First-principles data

According to r²SCAN, RuTe2 (Pa-3) has an electronic dielectric constant of 17.8, an ionic dielectric constant of 6.46, a n of 4.21, a n_max − n_min of 0.000, a below-bandgap Fresnel reflectance of 0.380 and an electronic dipole polarizability of 13.5 Å³ per formula unit.

At the HSE level, disodium zinc pyrophosphate (P42/mnm) shows an electronic dielectric constant of 2.35, a n of 1.53, a n_max − n_min of 0.064, a below-bandgap Fresnel reflectance of 0.044 and an electronic dipole polarizability of 11.3 Å³ per formula unit.